First-principles data

Formula & Space group & Theory & Bulk modulus K [GPa] \\
\hline
AsBIn$_{2}$Sb$_{2}$ & I$\bar{4}$m2 & PET-OMat-S (machine-learned potential) & 54 \\
AsB$_{4}$N$_{3}$ & P$\bar{4}$3m & PBEsol & 270 \\